Computed values

Formula; Space group; Method; Remark; Result
Cd3Sn; #59; DFT-r2SCAN; -; "volume of the conventional unit cell 194.1 Å³; number of formula units Z 2"
cubic dicopper sulfide; -; PET-OMat-S+D3(BJ) (machine-learned potential); -; "unit-cell volume 163.6 Å³; number of formula units Z 4; volume per atom 13.63 Å³"
NbSe6Zr2; #12; r²SCAN+rVV10; -; "unit cell volume 448.6 Å³; number of atoms in the cell 18"
CuMoZn; #99; HISS+SOC; -; volume of the conventional unit cell (6 atoms) 81.74 Å³
CsMn2P2; #139; DFT-PBEsol; doubtful: the run may have ended in a false, metastable or unconverged electronic or spin state; volume of the unit cell (10 atoms) 203.5 Å³
In3S6Sc; #11; r²SCAN+D3(BJ)-ATM; -; "unit cell volume 414.1 Å³; number of atoms in the cell 20; volume per atom 20.71 Å³"
Si3GeS4Se4; P1; HSE06+D3; -; "cell volume 319.8 Å³; number of formula units Z 1; volume per atom 26.65 Å³"
Ni8O7; #164; DFT-r2SCAN; -; volume of the unit cell (Z = 1) 139.0 Å³
Ru3Ta; #221; DFT-PBEsol; -; "cell volume (4 atoms) 57.24 Å³; volume per atom 14.31 Å³"
Ag2Au3Pd; #11; DFT-r2SCAN; -; "cell volume V 203.3 Å³; number of formula units Z 2"
β-lithium orthophosphate; -; PET-OMat-S (machine-learned potential); -; unit cell volume (16 atoms) 158.6 Å³
BaCoFe2; #63; DFT-r2SCAN; -; volume of the conventional unit cell (Z = 4) 373.3 Å³
ordered Ga0.2Al0.8As0.2Sb0.8; #160; DFT-PBEsol; -; unit cell volume (hexagonal axes, 30 atoms) 836.7 Å³
C2Hf2NTa; #156; DFT-r2SCAN; -; "volume of the conventional unit cell 70.69 Å³; number of formula units Z 1"
Al2B5; #11; DFT-r2SCAN; -; "unit-cell volume 245.8 Å³; number of formula units Z 4; volume per atom 8.780 Å³"
S4Sc2Ti; #65; DFT-r2SCAN; -; "cell volume (14 atoms) 268.0 Å³; volume per atom 19.14 Å³"